MnTaO$_{4}$ (C2/m, no. 12) by r2SCAN+U → n(Mn 3d) per atom summed over filled states 4.9, manganese 3d band centre (filled states only, valence band top at zero) -3.62 eV, n(Ta 5d) per atom summed over filled states 2.3, tantalum 5d band centre (filled states only, valence band top at zero) -4.41 eV, n(O 2p) per atom summed over filled states 5.0, oxygen 2p band centre (filled states only, valence band top at zero) -3.36 eV
Ac$_{2}$Rh$_{2}$I (P-6m2, no. 187) by r2SCAN+rVV10 → n(I 5p) per atom summed over filled states 5.2, occupied I 5p band centre relative to E$_{F}$ -5.09 eV
AuCrTe4 (P2/m) by r2SCAN+rVV10 → n(Te 5p) per atom summed over filled states 4.3, occupied Te 5p band centre relative to E$_{F}$ -3.29 eV
Sc4AgInGa2 (R-3m) by r²SCAN → n(Sc 3d) per atom summed over filled states 1.9, occupied Sc 3d band centre relative to E$_{F}$ -1.82 eV, n(Ag 4d) per atom summed over filled states 9.7, occupied Ag 4d band centre relative to E$_{F}$ -5.38 eV, n(In 5s) per atom summed over filled states 1.2, occupied In 5s band centre relative to E$_{F}$ -6.19 eV
C$_{14}$H$_{12}$N$_{4}$O$_{4}$ (Pc, no. 7) by r2SCAN+rVV10 → n(C 2p) per atom summed over filled states 2.7, carbon 2p band centre (filled states only, valence band top at zero) -4.66 eV, n(H 1s) per atom summed over filled states 0.6, hydrogen 1s band centre (filled states only, valence band top at zero) -6.02 eV, n(O 2p) per atom summed over filled states 4.5, oxygen 2p band centre (filled states only, valence band top at zero) -3.27 eV
WMo$_{2}$S$_{6}$ (P3m1, no. 156) by r2SCAN+rVV10 → n(W 5d) per atom summed over filled states 4.9, n(Mo 4d) per atom summed over filled states 5.1, molybdenum 4d band centre (filled states only, valence band top at zero) -3.69 eV, n(S 3p) per atom summed over filled states 4.3, sulfur 3p band centre (filled states only, valence band top at zero) -3.96 eV
Sc$_{5}$CoZn$_{4}$ (P4/mmm, no. 123) by r²SCAN → n(Sc 3d) per atom summed over filled states 2.1, occupied Sc 3d band centre relative to E$_{F}$ -1.61 eV, n(Co 3d) per atom summed over filled states 7.8, occupied Co 3d band centre relative to E$_{F}$ -2.00 eV, n(Zn 3d) per atom summed over filled states 9.9, occupied Zn 3d band centre relative to E$_{F}$ -7.24 eV
Rb$_{4}$AgAuSb$_{2}$ (C2/m, no. 12) by r2SCAN+rVV10 → n(Sb 5s) per atom summed over filled states 1.7, antimony 5s band centre (filled states only, valence band top at zero) -8.23 eV, n(Sb 5p) per atom summed over filled states 4.5, antimony 5p band centre (filled states only, valence band top at zero) -1.06 eV
Pd$_{2}$AuSn$_{2}$ (P3m1, no. 156) by r²SCAN → n(Sn 5p) per atom summed over filled states 2.6, occupied Sn 5p band centre relative to E$_{F}$ -3.64 eV
Li$_{2}$Fe$_{2}$Si$_{4}$O$_{11}$ (P-1, no. 2) by r2SCAN+U → n(Fe 3d) per atom summed over filled states 6.2, iron 3d band centre (filled states only, valence band top at zero) -3.31 eV, n(Si 3p) per atom summed over filled states 0.9, silicon 3p band centre (filled states only, valence band top at zero) -6.74 eV, n(O 2p) per atom summed over filled states 5.2, oxygen 2p band centre (filled states only, valence band top at zero) -4.94 eV
WMoTe2Se2 (P3m1) by r2SCAN+rVV10 → n(W 5d) per atom summed over filled states 5.1, tungsten 5d band centre (filled states only, valence band top at zero) -2.90 eV, n(Mo 4d) per atom summed over filled states 5.3, molybdenum 4d band centre (filled states only, valence band top at zero) -2.81 eV, n(Te 5s) per atom summed over filled states 1.8, tellurium 5s band centre (filled states only, valence band top at zero) -11.38 eV
C$_{13}$H$_{9}$Cl$_{2}$NO$_{3}$S (P-1, no. 2) by r2SCAN+rVV10 → n(C 2p) per atom summed over filled states 2.7, carbon 2p band centre (filled states only, valence band top at zero) -4.55 eV, n(H 1s) per atom summed over filled states 0.7, hydrogen 1s band centre (filled states only, valence band top at zero) -5.75 eV, n(O 2p) per atom summed over filled states 4.7, oxygen 2p band centre (filled states only, valence band top at zero) -3.52 eV
Ga2GeSe6 (C2/c) by r2SCAN+rVV10 → n(Ga 4s) per atom summed over filled states 1.1, gallium 4s band centre (filled states only, valence band top at zero) -6.93 eV, n(Ga 4p) per atom summed over filled states 1.7, n(Ge 4s) per atom summed over filled states 1.3, germanium 4s band centre (filled states only, valence band top at zero) -9.25 eV, n(Ge 4p) per atom summed over filled states 2.2
CuHPO$_{4}$ (R-3, no. 148) by r2SCAN+U → n(Cu 3d) per atom summed over filled states 9.2, copper 3d band centre (filled states only, valence band top at zero) -3.03 eV, n(H 1s) per atom summed over filled states 0.4, hydrogen 1s band centre (filled states only, valence band top at zero) -7.48 eV, n(P 3p) per atom summed over filled states 1.1, phosphorus 3p band centre (filled states only, valence band top at zero) -5.41 eV
MoPd5Pt2 (Pbam) by r²SCAN → n(Mo 4d) per atom summed over filled states 5.0, occupied Mo 4d band centre relative to E$_{F}$ -3.33 eV, n(Pd 4d) per atom summed over filled states 9.2, occupied Pd 4d band centre relative to E$_{F}$ -2.98 eV, n(Pt 5d) per atom summed over filled states 8.9, occupied Pt 5d band centre relative to E$_{F}$ -3.47 eV
Pt$_{2}$CuSn (Pmmn, no. 59) by r²SCAN → n(Pt 5d) per atom summed over filled states 9.1, occupied Pt 5d band centre relative to E$_{F}$ -3.63 eV, n(Cu 3d) per atom summed over filled states 9.8, occupied Cu 3d band centre relative to E$_{F}$ -2.77 eV, n(Sn 5s) per atom summed over filled states 1.4, occupied Sn 5s band centre relative to E$_{F}$ -8.88 eV